Calculated properties

At the r2SCAN level, the (001) surface of Mn3Co3Ga2 (space group Pmmm) (ending in MnCo over MnGa) shows a work function of 4.47 eV.